First-principles data

Ca3Zr2NbN6 [C2/m] was studied in r2SCAN, where its energy above hull equals 8 meV/atom, its cohesive energy equals 6.04 eV/atom, its states at Fermi level equals 0.17 per eV per atom, its unenhanced Sommerfeld coefficient equals 4.8 mJ/(mol K²) and its density equals 5.17 g/cm³.
Within r2SCAN, HfTiSbAs [P-3m1] is found to have an energy above hull of 4 meV/atom, a cohesive energy of 5.00 eV/atom, a states at Fermi level of 0.32 per eV per atom, an unenhanced Sommerfeld coefficient of 3.08 mJ/(mol K²), a density of 8.60 g/cm³ and a formation energy with spin-orbit coupling of -0.882 eV/atom.
Zr6VBi2 [P-62m] was studied in r2SCAN, where its energy above hull equals 0.0 meV/atom, its cohesive energy equals 5.11 eV/atom, its states at Fermi level equals 0.70 per eV per atom, its unenhanced Sommerfeld coefficient equals 14.94 mJ/(mol K²), its density equals 8.21 g/cm³ and its formation energy with spin-orbit coupling equals -0.275 eV/atom.
ZrFe3 [R-3m] was studied in r2SCAN, where its energy above hull equals 21 meV/atom, its cohesive energy equals 5.06 eV/atom, its states at Fermi level equals 0.41 per eV per atom, its unenhanced Sommerfeld coefficient equals 3.88 mJ/(mol K²) and its density equals 7.53 g/cm³.
Within r2SCAN, Ca3Mg2Au2P4 [P-3m1] is found to have an energy above hull of 2 meV/atom, a cohesive energy of 3.80 eV/atom, a states at Fermi level of 0.012 per eV per atom, an unenhanced Sommerfeld coefficient of 0.3 mJ/(mol K²), a density of 4.89 g/cm³ and a formation energy with spin-orbit coupling of -1.079 eV/atom.
Within r2SCAN, Sr8Pd3Pt2 [Cmmm] is found to have an energy above hull of 40 meV/atom, a cohesive energy of 3.51 eV/atom, a states at Fermi level of 0.15 per eV per atom, an unenhanced Sommerfeld coefficient of 4.7 mJ/(mol K²), a density of 5.80 g/cm³ and a formation energy with spin-orbit coupling of -0.568 eV/atom.
Co2Rh4Pt3 [C2/m] was studied in r2SCAN, where its energy above hull equals 37 meV/atom, its cohesive energy equals 5.41 eV/atom, its states at Fermi level equals 1.02 per eV per atom, its unenhanced Sommerfeld coefficient equals 21.69 mJ/(mol K²), its density equals 14.89 g/cm³ and its formation energy with spin-orbit coupling equals -0.044 eV/atom.
Within r2SCAN, Sr2Pt4GaGe3 [P-4m2] is found to have an energy above hull of 1 meV/atom, a cohesive energy of 4.96 eV/atom, a states at Fermi level of 0.50 per eV per atom, an unenhanced Sommerfeld coefficient of 11.7 mJ/(mol K²), a density of 10.5 g/cm³ and a formation energy with spin-orbit coupling of -0.853 eV/atom.
ZrCoAl2 [Pnma] was studied in r2SCAN, where its energy above hull equals 40 meV/atom, its cohesive energy equals 4.92 eV/atom, its states at Fermi level equals 0.53 per eV per atom, its unenhanced Sommerfeld coefficient equals 4.96 mJ/(mol K²) and its density equals 5.44 g/cm³.
TiMn4Sn [F-43m] was studied in r2SCAN, where its energy above hull equals 125 meV/atom, its cohesive energy equals 3.50 eV/atom, its states at Fermi level equals 0.85 per eV per atom, its unenhanced Sommerfeld coefficient equals 12.06 mJ/(mol K²), its density equals 7.32 g/cm³ and its formation energy with spin-orbit coupling equals -0.026 eV/atom.
Sr3Pd4Bi4 [Immm] was studied in r2SCAN+rVV10, where its energy above hull equals 41 meV/atom, its cohesive energy equals 3.78 eV/atom, its states at Fermi level equals 0.47 per eV per atom, its unenhanced Sommerfeld coefficient equals 12.1 mJ/(mol K²), its density equals 8.50 g/cm³ and its formation energy with spin-orbit coupling equals -0.674 eV/atom.
MnCoB [Pnma] was studied in r2SCAN, where its energy above hull equals 56 meV/atom, its cohesive energy equals 5.04 eV/atom, its states at Fermi level equals 0.48 per eV per atom, its unenhanced Sommerfeld coefficient equals 3.39 mJ/(mol K²) and its density equals 7.24 g/cm³.